[r²SCAN+rVV10] R-3m Ge4As2Te7(0001) on P42/nmc HfO2(101): work of separation = 0.348 J m-2, shortest nearest-neighbour distance across the interface = 2.91 angstrom, interface dipole = -0.249 eV
[mBEEF] Hf4S4SeTe3 (space group P3m1, no. 156): density of states N(E) averaged over approximately EF ± 0.4 eV = 0.235 states/eV per atom
[r²SCAN+rVV10] C7H6CoN4 (space group C2/c, no. 15): Nv at room temperature = 8.8e+20 cm^-3, spacing between the uppermost valence band and the next one of like spin = 0.35 eV
[r²SCAN] La3Al2In4 (space group C2/m): V/N = 27.0 Å³ per atom
[r²SCAN with spin–orbit coupling] In2CdGeAs4 (space group I-42m, no. 121), hole transport (remark: The undoped crystal's own electrons and holes change the coefficient by 10 μV/K or more up to 10¹⁸ per cm³ at 300 K, up to 10¹⁹ at 600 K and up to 10¹⁹ at 900 K, and the second set's often at heavier doping and lower temperature too. Those values, of which some even have their sign reversed, hang on the gap, and on giving electrons and holes the same relaxation time. r2SCAN usually makes a gap too narrow. HSE06 gives these bands a gap of 0.44 eV): Seebeck coefficient at room temperature and a carrier concentration of 1e+18 cm⁻³ = 295 μV K⁻¹, Seebeck coefficient at room temperature and a carrier concentration of 1e+19 cm⁻³ = 222 μV K⁻¹, Seebeck coefficient at room temperature and a carrier concentration of 1e+20 cm⁻³ = 105 μV K⁻¹, Seebeck coefficient at room temperature and a carrier concentration of 1e+21 cm⁻³ = 41 μV K⁻¹
[r²SCAN] BaRh2GeP (space group I4mm): spectral position of the reflectivity minimum = 400 nm, R at the reflectance dip = 35 %
[r²SCAN] (10-10) Al5CoTe3O18 surface (space group P321, no. 150), non-spin-polarized: surface ionization energy = 7.82 eV
[HSE06 with spin–orbit coupling] GaAs0.4375P0.5625/AlAs0.75P0.25 heterostructure, (110) orientation, at the in-plane lattice constant of GaAs: conduction-band offset (AlAs0.75P0.25 minus GaAs0.4375P0.5625) = -0.159 eV, valence-band offset (GaAs0.4375P0.5625 minus AlAs0.75P0.25) = 0.477 eV, computed Eg(GaAs0.4375P0.5625) = 1.664 eV, computed Eg(AlAs0.75P0.25) = 1.982 eV